PBE0 predicts that a nearest-neighbor Ga$_\text{Hf}$–Al$_\text{Zr}$ pair in HfZrO$_4$ (Pc) (an ordered alloy) (remark: the host may rearrange around Al_Zr–Ga_Hf(+1); the host may rearrange around Al_Zr–Ga_Hf(0)) has a trap level E$_t$ − E$_v$ (+/0) of 1.20 eV.

r²SCAN with HSE06 band edges predicts that F on S's site in Mg2HgCdS4 (I-42m) (remark: further charges may be stable) has a trap level E$_t$ − E$_v$ (+/-) of 1.92 eV and a trap depth E$_c$ − E$_t$ (+/-) of 0.67 eV.